With r²SCAN, we obtain for Tl₅Se₃ (space group I4/m, no. 87) a unit cell volume of 946.9 Å³ and a number of formula units Z of 4.

Calculations on Zr₂CoSi₂ (space group C2/m, no. 12) with r²SCAN yield a unit cell volume of 319.8 Å³ and a number of formula units Z of 4.

Calculations on YAl₃Se₆ (space group P3̄1c, no. 163) with r²SCAN yield a unit cell volume (20 atoms) of 729.6 Å³ and a volume per atom of 36.48 Å³.

With r2SCAN+rVV10, we obtain for U₂O₅ (space group Pbam, no. 55) a unit cell volume (14 atoms) of 222.6 Å³.

Calculations on SrCu₂SiS₄ (space group I4̄2m, no. 121) with HSE06 yield a unit cell volume (16 atoms) of 320.5 Å³.

Calculations on HfTi₃N₄ (space group Cmmm, no. 65) with PBE yield a unit cell volume of 162.8 Å³ and a number of formula units Z of 2.

Calculations on BaBi₂O₆ (space group P3̄1m, no. 162) with vdW-DF-cx yield a unit cell volume of 157.1 Å³, a number of atoms in the cell of 9 and a volume per atom of 17.46 Å³.

Calculations on Ni5PtCu10 (space group Cmmm) with MACE-MPA-0 (machine-learned potential) yield a unit cell volume of 381.8 Å³ and a number of formula units Z of 2.